Task: estimate the r²SCAN+rVV10 result for TiTeSe$_2$O$_8$ in Ibca, #73.
Answer: net spin moment 0.00 μB per atom

Task: estimate the rev-vdW-DF2 result for Sn$_2$SbTe in P4/mmm, #123.
Answer: net spin moment 0.00 μB per atom

Q: What does r2SCAN give for ZrNiAg$_2$ in Pmmn, #59?
A: The net spin moment is 0.00 μB per atom.

Q: What does r²SCAN50 give for MgNiSn$_2$O$_6$ in R3, #146 (↑↓↑↓ spin stacking of (10$\bar{1}$1) planes)?
A: The net spin moment is 0.00 μB per atom.

Task: estimate the r²SCAN+rVV10 result for KCdPuCl$_6$ in P$\bar{3}$1c, #163.
Answer: net spin moment 0.56 μB per atom

Q: What does r2SCAN give for GdFe$_2$B$_2$ in I4/mmm, #139?
A: The net spin moment is 0.84 μB per atom.

Q: What does r²SCAN+rVV10 give for CsIn$_3$S$_5$ in P2$_1$/c, #14?
A: The net spin moment is 0.00 μB per atom.

Q: What does r2SCAN give for WAlCN in P6$_3$mc, #186?
A: The net spin moment is 0.00 μB per atom.

Task: estimate the r2SCAN result for Cu$_2$ScF$_8$ in C2/m, #12.
Answer: net spin moment 0.00 μB per atom

Q: What does HSE06 give for Ca$_2$RhAlO$_6$ in C2/m, #12?
A: The net spin moment is 0.20 μB per atom.

Q: What does r2SCAN give for Sr$_2$MgH$_4$F$_2$ in C2/m, #12?
A: The net spin moment is 0.00 μB per atom.

Q: What does r2SCAN give for SrCu$_4$F$_{12}$ in Im$\bar{3}$, #204?
A: The net spin moment is 0.00 μB per atom.

Q: What does r²SCAN+U give for K$_4$CeAc$_3$O$_8$ in R$\bar{3}$m, #166?
A: The net spin moment is 0.06 μB per atom.

Q: What does r2SCAN give for LaCoRu in Imma, #74?
A: The net spin moment is 0.66 μB per atom.

Task: estimate the r2SCAN result for CsBa$_2$La$_4$Al$_3$Ti$_2$Ta$_2$O$_{22}$ in P4/mmm, #123.
Answer: net spin moment 0.00 μB per atom

Q: What does PBEsol+D4 give for the (100) surface of UBiTe in P4/nmm (8.7 Å film)?
A: The net spin moment is 0.86 μB per atom.

Q: What does r²SCAN+rVV10 give for Rb$_3$Cu$_5$Se$_5$ in C222$_1$, #20?
A: The net spin moment is 0.00 μB per atom.

Task: estimate the r2SCAN result for YNi$_4$Zn$_8$ in I4/mmm, #139.
Answer: net spin moment 0.00 μB per atom

Task: estimate the r2SCAN result for a Mg$_4$Co(001) slab in C2/c, #15 (thickness t = 7.8 Å).
Answer: net spin moment 0.24 μB per atom

Task: estimate the r²SCAN+rVV10 result for CsCrNpS$_4$ in P$\bar{1}$, #2.
Answer: net spin moment 0.86 μB per atom

Task: estimate the r2SCAN result for Y$_3$CoRu$_2$ in P4/mmm, #123.
Answer: net spin moment 0.00 μB per atom

Task: estimate the r2SCAN result for ZrMoMn$_4$ in F$\bar{4}$3m, #216.
Answer: net spin moment 0.00 μB per atom

Task: estimate the r²SCAN+U+rVV10 result for C$_{12}$H$_{24}$Ca$_2$CoN$_6$O$_{24}$ in P$\bar{1}$, #2.
Answer: net spin moment 0.04 μB per atom

Q: What does r2SCAN give for ScNiSb in F$\bar{4}$3m, #216?
A: The net spin moment is 0.00 μB per atom.

Task: estimate the HSE06 result for SnNbO$_3$F in Pna2$_1$, #33.
Answer: net spin moment 0.00 μB per atom

Task: estimate the vdW-DF-cx result for Ti2Ga in P63/mmc.
Answer: net spin moment 0.00 μB per atom

Task: estimate the r²SCAN+U result for TiV$_2$O$_4$ in C2/m, #12.
Answer: net spin moment 0.00 μB per atom

Q: What does r2SCAN give for Sr$_2$GaRuO$_6$ in C2/m, #12?
A: The net spin moment is 0.00 μB per atom.

Q: What does HSE06 give for Pb$_{15}$RhS$_{32}$ in I4, #79?
A: The net spin moment is 0.01 μB per atom.

Q: What does PBEsol+SOC give for Fe$_6$PtPd in Fm$\bar{3}$m, #225 (+0.5% axial strain in the [001] direction)?
A: The net spin moment is 2.05 μB per atom.

Task: estimate the r2SCAN result for Y6Ni2Te in Immm.
Answer: net spin moment 0.00 μB per atom

Q: What does r2SCAN give for NaTaB$_4$ in P6/mmm, #191?
A: The net spin moment is 0.00 μB per atom.